Simulation summary

When pseudowollastonite-type barium germanate is calculated with r²SCAN, the total spin moment per formula unit is 0.00 μB.
We ran PBE on AlPtEr (No. 189) (remark: 4f moments left out) and found that its magnetic moment per formula unit is 0.00 μB.
When Mg₂₃Ce₆Si (No. 225) is calculated with r²SCAN, the magnetic moment is 7.76 μB per formula unit.
We ran r²SCAN+rVV10 on Al₂InP₃ (No. 9) and found that its total magnetic moment is 0.00 μB/formula unit.
We ran HSE06 on tetragonal Heusler SnRh₂Fe and found that its magnetic moment is 4.27 μB/formula unit.
We ran r²SCAN on CsScS₂O₈ (No. 164) and found that its total magnetic moment is 0.00 μB per formula unit.
When BiBaRb (No. 62) is calculated with r²SCAN+rVV10, the magnetic moment is 0.00 μB per formula unit.
When Mn₂CaO₅ (No. 59) is calculated with MS2, the total spin moment is 0.00 μB/formula unit.
We ran r²SCAN on Nb3Ru (P4/mmm) and found that its total magnetic moment is 0.00 μB per formula unit.
We ran r²SCAN on AlAu₆Li₅ (No. 10) and found that its M_tot is 0.00 μB per formula unit.
We ran r²SCAN on Mg2Pd3Au (Cmmm) and found that its magnetic moment is 0.00 μB/formula unit.
When NaCdAs (Pnma) is calculated with r²SCAN, the total magnetic moment per formula unit is 0.00 μ_B.
We ran r²SCAN on AlCs₂HF₄ (No. 123) and found that its magnetic moment is 0.00 μB/formula unit.
We ran r²SCAN on CuCo₂Ti₈C₈ (No. 67) and found that its magnetic moment is 0.00 μB/formula unit.
We ran r²SCAN on CaMg5Bi3 (P312) and found that its total spin moment is 0.00 μB per formula unit.
When PtSm₂BaO₅ (No. 127) is calculated with r²SCAN (remark: 4f moments left out), the magnetic moment is 0.00 μB/formula unit.
When CrInCs₂I₆ (No. 225) is calculated with r²SCAN (remark: not the ground state), the magnetic moment per formula unit is 3.0 μB.
When Li4Zn3O5 (C2) is calculated with HSE06, the magnetic moment is 0.00 μB per formula unit.
We ran r²SCAN on Bi₂EuO₆ (No. 162) and found that its magnetic moment is 0.00 μB per formula unit.
When Sc2Ag (Pnma) is calculated with r²SCAN, the net moment per formula unit is 0.00 μB.
We ran r²SCAN on Co₂SbAs (No. 51) and found that its net moment per formula unit is 0.00 μB.
When cubic Rb2GeF6 (Fm-3m) is calculated with PBE0, the net magnetic moment is 0.00 μB/formula unit.
When Sr₂OI₂ (No. 72) is calculated with r²SCAN, the total magnetic moment per formula unit is 0.00 μB.
When rock-salt TiN (Fm-3m) is calculated with B3LYP, the M_tot is 0.00 μB per formula unit.